Formula & Symmetry & Case & Theory & Remark & Result \\
\hline
orthorhombic Ag1 Br3 Rb2 & Pnma & - & r2SCAN+rVV10 & - & rms displacement along one axis at 298 K (Rb) 0.167 Å; rms displacement along one axis at 298 K (Ag) 0.188 Å; rms displacement along one axis at 298 K (Br) 0.167 Å \\
inverse spinel copper(II) ferrite & Imma & - & r2SCAN+U & - & spin moment of Cu 0.70 μB; spin moment of Fe 3.94 μB \\
monoclinic Nb1 O4 V1 & P2/c & - & PBEsol & - & magnetic moment 0.3 μB per atom \\
tetragonal Mg1 Ru1 Sn4 & I4/mcm & - & r2SCAN & - & percent change of axes for 1 percent of volume (a) 0.34; percent change of axes for 1 percent of volume (c) 0.33 \\
trigonal Hf1 In1 O12 Rb4 Sb1 Zr2 & P3m1 & - & G0W0 with spin-orbit coupling & - & computed band gap 5.3 eV \\
tetragonal Ga1 Sn9 & I-4 & wavelength: 633, thickness: 10 & r2SCAN, for the best-conducting or the mean polarisation & - & energy of the lowest plasmon for the best-conducting or the mean polarisation 0.75 eV \\
pretulite (scandium orthophosphate) & - & S atom occupying an O lattice site & r2SCAN with HSE06 band edges & further charges may be stable & transition level below conduction band (+4/+2) 6.20 eV \\
orthorhombic N1 Si1 Ti3 & Cmcm & - & r2SCAN & metallic, and in good metals electrons carry most of the heat & bulk over shear modulus 1.58; longitudinal sound speed 8.57 km/s; transverse sound speed 5.02 km/s; mean sound speed 5.57 km/s; Debye temperature 705 K; minimum lattice thermal conductivity 1.9 W/(m K) \\
tetragonal Ag1 Ba2 O6 Te1 & I4/m & - & r2SCAN and HSE06 & - & static dielectric constant 18 \\
monoclinic Ge1 Ir2 O7 & C2/c & - & r2SCAN & - & magnetic moment 0.0 μB per atom \\
Pd3Zn2Al & Cmmm & - & r2SCAN & - & lowest optical phonon at the zone centre (negative if imaginary) 37.31 cm⁻¹ \\
tetragonal Co1 La8 Rh5 & I-4 & Ru atom occupying a Rh lattice site (site 1 of 2), 1/10 substitution & r2SCAN & - & density of states within about 0.4 eV of the Fermi level 0.581 states/eV per atom \\
monoclinic Ir1 Nb2 Te6 & C2/m & - & r2SCAN+rVV10 & - & states at the Fermi level per eV per atom of its element (Ir 5d) 0.47; states at the Fermi level per eV per atom of its element (Nb 4d) 0.80; states at the Fermi level per eV per atom of its element (Te 5s) 0.016; states at the Fermi level per eV per atom of its element (Te 5p) 0.34 \\
orthorhombic Ba2 Se4 Si1 & Pnma & - & r2SCAN+SOC & - & valence spin splitting 0.00 meV; valence spin splitting coefficient α 0.00 eV Å; conduction spin splitting 0.00 meV; conduction spin splitting coefficient α 0.00 eV Å \\
tetragonal Ag4 Cl5 Na1 & I4/mmm & +1.5% [001] uniaxial strain & HISS+SOC & - & computed band gap 3.3 eV \\
Br2 Pt1 Se2 & - & neutral Br monovacancy in a sheet, 20 atoms per supercell & PBEsol & doubtful & work function 5.9 eV \\